First-principles data

1. CaF2-type cobalt disilicide: r²SCAN-L conventional cell volume 151.2 Å³, number of atoms in the cell 12
2. DyRhIn₅ (No. 123): r2SCAN cell volume V (7 atoms) 158.8 Å³, volume per atom 22.68 Å³